Simulation summary

Calculations on Sr₂Mg₅Ga₃ in Amm2, No. 38 with GGA-PBEsol yield a B0 of 38 GPa. Calculations on La₂Ir₂Te in P6₃/mmc, No. 194 with r2SCAN+rVV10 yield a first-neighbor distance r(Ir–Ir) of 2.52 Å, a closest La–Ir contact distance of 3.14 Å and a closest La–Te contact distance of 3.37 Å. Calculations on Hf₂Cr₃Mn in C2/m, No. 12 with r²SCAN yield a V/N of 16.0 Å3/atom. Calculations on the neutral v_Sr defect in Sr₃LaCu₂O₈ in Amm2, No. 38 (Wyckoff position 2b (0.5, 0, 0.5), in the Sr-rich limit) with r²SCAN yield an unrelaxed E_form of 9.55 eV and a net moment change of 0.0 μB.